orthorhombic AuAgBa4O6 [Cmcm], Au_Ba center, 8g site at (0.15, 0.93, 0.25) by r2SCAN with HSE06 band edges (remark: further charges may be stable) -> zero-phonon transition energy for electron capture by the q = 0 defect 2.26 eV, lattice relaxation energy for electron capture by the 0 charge state 0.40 eV, average vibrational quantum for electron capture by a centre of charge 0 47 meV, S (Huang–Rhys, lower bound) for e⁻ capture at q = 0 8.6, classical barrier height E_b for radiationless electron capture at defect charge 0 2.15 eV, luminescence peak if a centre of charge 0 captures an electron radiatively 1.86 eV